{"compound": "Si-I", "system": "(Sn_Si + V_Si) complex", "method": "hybrid DFT (HSE06)", "transition level ε(0/1+) measured from the VBM [eV]": 0.22, "transition level ε(0/1+) measured down from the CBM [eV]": 0.92, "transition level ε(1−/0) measured from the VBM [eV]": 0.68, "transition level ε(1−/0) measured down from the CBM [eV]": 0.46, "transition level ε(2−/1−) measured from the VBM [eV]": 0.95, "transition level ε(2−/1−) measured down from the CBM [eV]": 0.20}